Simulation summary

| formula | space group | method | result |
|---|---|---|---|
| ZrTiN2 | P4/mmm | DFT (PBEsol) | unit cell volume 42.83 Å³; number of formula units Z 1; volume per atom 10.71 Å³ |
| cubic scandium fluoride | - | DFT (PBEsol) | unit cell volume 64.98 Å³; number of formula units Z 1; volume per atom 16.25 Å³ |
| KCdAs | P4/nmm | r2SCAN meta-GGA | unit cell volume 165.5 Å³; number of atoms in the cell 6 |
| Zn2NF | Fddd | r2SCAN meta-GGA | unit cell volume 354.4 Å³; number of formula units Z 8 |
| Sr4GeSeTe4 | R3m | PW91 | unit cell volume (hexagonal axes, Z = 3) 1032 Å³ |
| HfTi2GaB | P4/mmm | DFT (PBEsol) | unit cell volume (5 atoms) 79.84 Å³ |
| MnBeSi | P2_1/m | r2SCAN meta-GGA | unit cell volume 64.08 Å³; number of formula units Z 2 |
| Lu3Bi(BO3)4 | R3 | r2SCAN meta-GGA | unit cell volume (hexagonal axes, Z = 3) 721.8 Å³ |